Compound	Symmetry	Method	Remark	Result
Sr2PbS3	C2/c	r²SCAN	-	unit cell volume (Z = 4) 656.9 Å³; volume per atom 27.37 Å³
Ga2Sr	P6/mmm, No. 191	PET-OMAD-S (machine-learned potential)	-	unit-cell volume (Z = 1) 75.06 Å³
ScZnSe2	P4/mmm, No. 123	GGA-PBEsol	-	volume of the conventional unit cell 78.49 Å³; number of formula units Z 1
PtHgS2	C2/m, No. 12	r2SCAN+rVV10	-	conventional cell volume 171.0 Å³; number of atoms in the cell 8
Ti3Co2Ga3	P-62m	BLYP	-	unit cell volume (Z = 1) 121.2 Å³
Bi2Te3	R-3m, No. 166	PBE+D3(BJ)	-	volume of the conventional unit cell (hexagonal axes, 15 atoms) 504.3 Å³; volume per atom 33.62 Å³
ZnCoAsBr	R3m, No. 160	GGA-PBEsol	-	conventional cell volume (hexagonal axes, 12 atoms) 234.6 Å³; volume per atom 19.55 Å³
TiPdNiAl	P-6m2	EAM (force field)	-	cell volume V 129.6 Å³; number of atoms in the cell 8; volume per atom 16.20 Å³
Rh6MoV3	P2_1/m, No. 11	r²SCAN	-	cell volume V (Z = 2) 274.4 Å³; volume per atom 13.72 Å³
SnPdNiY2	Imm2, No. 44	r²SCAN	-	conventional cell volume 209.4 Å³; number of atoms in the cell 10; volume per atom 20.94 Å³
α-P3N5	C2/c, No. 15	r²SCAN	-	unit cell volume 394.2 Å³; number of formula units Z 4
In2Au	C2/c, No. 15	GGA-PBEsol	-	unit cell volume 259.9 Å³; number of atoms in the cell 12; volume per atom 21.66 Å³
Tl10Cd3Cs5	Amm2, No. 38	r2SCAN+rVV10	-	unit cell volume (Z = 2) 1342 Å³
Pr2MgPd4Ag2	C2/m	r²SCAN	-	cell volume V (18 atoms) 355.7 Å³; volume per atom 19.76 Å³
LaTi2TaO8	I-4m2	revPBE	-	volume of the conventional unit cell (24 atoms) 326.1 Å³
Mg3Zn3S4Se2	P3m1	r2SCAN0	-	conventional cell volume 264.0 Å³; number of atoms in the cell 12
Nb2AlLuO8	Cm, No. 8	r2SCAN+D3(BJ)-ATM	-	volume of the conventional unit cell (Z = 2) 318.3 Å³; volume per atom 13.26 Å³
ordered Si0.5Ge0.5	P6_3mc, No. 186	r²SCAN	-	unit cell volume 171.6 Å³; number of atoms in the cell 8
SiAsSe3	R-3, No. 148	HSE06+D3	-	unit cell volume (hexagonal axes, 30 atoms) 708.9 Å³
ordered AlAs0.75Sb0.25	R3m, No. 160	HSE	-	unit cell volume (hexagonal axes) 587.1 Å³; number of atoms in the cell 24
InBa2O4	I4/mmm, No. 139	r2SCAN+SOC	-	unit cell volume (Z = 2) 236.1 Å³
ZnSiSb2	P3m1	GGA-PBE	-	cell volume V (4 atoms) 114.5 Å³
sanbornite (BaSi2O5)	-	r²SCAN	-	unit cell volume 483.8 Å³; number of atoms in the cell 32; volume per atom 15.12 Å³
HfSe	I4_1md, No. 109	mBEEF	-	unit-cell volume 150.5 Å³; number of atoms in the cell 8
Pt2Cu3	I4/mmm	SevenNet-0 (machine-learned potential)	doubtful: it relaxed to a cell whose proportions differ from the given one's by over 8%	volume of the conventional unit cell (10 atoms) 133.0 Å³
Sr4Sb2O	I4mm, No. 107	r²SCAN	-	volume of the conventional unit cell 429.8 Å³; number of formula units Z 2
Ga3PAs2	Imm2, No. 44	PET-OMat-S (machine-learned potential)	-	volume of the conventional unit cell (Z = 2) 273.4 Å³
Ta2Al3	Cmcm	r²SCAN	-	unit cell volume (Z = 4) 324.9 Å³
Re3Ti5Sr6Ba2O24	R-3, No. 148	r2SCAN+U	-	volume of the conventional unit cell (hexagonal axes, 120 atoms) 1484 Å³; volume per atom 12.37 Å³
InNiPdTi	F-43m, No. 216	r2SCAN+rVV10	-	unit cell volume (16 atoms) 241.6 Å³
CaNa2AsF	P4/mmm, No. 123	r²SCAN	-	cell volume (5 atoms) 94.80 Å³; volume per atom 18.96 Å³
Bi2Sc6SbS3	C2/m, No. 12	PET-MAD-S 1.6 (machine-learned potential)	-	volume of the conventional unit cell 516.6 Å³; number of atoms in the cell 24; volume per atom 21.53 Å³